| formula | space group | functional | result |
|---|---|---|---|
| rocksalt BaS | - | AM05 | cell volume 260.3 Å³; number of atoms in the cell 8 |
| FeNi3Al4 | P4/mmm | HSE06 | cell volume (Z = 1) 92.96 Å³ |
| FeCo<sub>3</sub> | P4/mmm | MEAM (force field) | cell volume (Z = 1) 45.23 Å³; volume per atom 11.31 Å³ |
| WNbS<sub>2</sub>Te<sub>2</sub> | P-6m2 | PBE+D3(BJ) | cell volume (6 atoms) 125.2 Å³ |
| RbInSb<sub>4</sub> | C2 | r2SCAN+rVV10 | cell volume 456.4 Å³; number of formula units Z 2; volume per atom 38.03 Å³ |
| TiSe | P-6m2 | LAK | cell volume (2 atoms) 35.28 Å³ |
| Hf<sub>2</sub>CuNi<sub>5</sub> | Pmm2 | r2SCAN | cell volume 103.0 Å³; number of formula units Z 1 |
| Te<sub>15</sub>O<sub>32</sub>F<sub>24</sub> | P1 | HSE06 | cell volume 1056 Å³; number of atoms in the cell 71; volume per atom 14.88 Å³ |
| TiIrCoPt | F-43m | LDA | cell volume (16 atoms) 216.3 Å³ |
| CdVO<sub>2</sub>(PO<sub>4</sub>) | P1 | r2SCAN | cell volume (9 atoms) 106.1 Å³ |
| PdAuCuSn<sub>2</sub> | P3m1 | r2SCAN | cell volume 94.30 Å³; number of formula units Z 1 |
| Zn<sub>4</sub>S<sub>2</sub>SeTe | Pmm2 | Stillinger-Weber (force field) | cell volume 182.8 Å³; number of formula units Z 1; volume per atom 22.84 Å³ |
| TaCoNiAl | F-43m | LDA | cell volume (16 atoms) 200.0 Å³ |
| Rh<sub>4</sub>GeTe<sub>3</sub> | Cmcm | r2SCAN | cell volume 606.4 Å³; number of formula units Z 4 |
| Ag<sub>2</sub>CaNI | P4/mmm | PBE | cell volume 103.9 Å³; number of atoms in the cell 5 |
| La<sub>2</sub>Au | Pnma | r2SCAN | cell volume (12 atoms) 367.2 Å³; volume per atom 30.60 Å³ |
| AlGa3N4 | P-43m | vdW-DF | cell volume 95.19 Å³; number of atoms in the cell 8 |
| scheelite HoVO<sub>4</sub> | - | PBEsol | cell volume 275.0 Å³; number of formula units Z 4; volume per atom 11.46 Å³ |
| NaLiSe<sub>2</sub> | P6<sub>3</sub>/mmc | r2SCAN | cell volume 178.4 Å³; number of formula units Z 2 |
| NbAsP | P-1 | r2SCAN+D3(BJ)-ATM | cell volume (6 atoms) 102.2 Å³; volume per atom 17.04 Å³ |
| wurtzite GaAs | - | r2SCAN | cell volume (4 atoms) 90.99 Å³ |
| RbGd<sub>2</sub>CuSeS<sub>3</sub> | Cmcm | r2SCAN | cell volume 789.8 Å³; number of atoms in the cell 32 |
| Mo | - | r2SCAN | cell volume (2 atoms) 31.42 Å³ |
| CaF2-type NiSi<sub>2</sub> | - | HISS | cell volume (Z = 4) 152.9 Å³ |
| GdMoO4Br | P-1 | r2SCAN | cell volume (28 atoms) 506.5 Å³ |
| CrSnSbO<sub>6</sub> | P4<sub>2</sub>nm | r2SCAN+U | cell volume (Z = 2) 202.1 Å³ |
| TlCu(CN)<sub>2</sub> | Immm | r2SCAN | cell volume 246.5 Å³; number of formula units Z 2 |
| K<sub>2</sub>SnZn<sub>2</sub>Te<sub>4</sub> | C2/m | PBEsol+U | cell volume (18 atoms) 569.8 Å³ |
| Sc<sub>2</sub>Ga<sub>2</sub>AlN<sub>5</sub> | R3m | optB88-vdW | cell volume (hexagonal axes) 304.4 Å³; number of atoms in the cell 30; volume per atom 10.15 Å³ |
| LaLuAl<sub>2</sub>O<sub>6</sub> | R32 | PBE | cell volume (hexagonal axes) 321.7 Å³; number of formula units Z 3 |
| SnSi<sub>9</sub> | Cm | SCAN | cell volume (20 atoms) 424.3 Å³ |
| Au<sub>2</sub>Pt<sub>7</sub> | P-31m | r2SCAN | cell volume (9 atoms) 141.6 Å³; volume per atom 15.74 Å³ |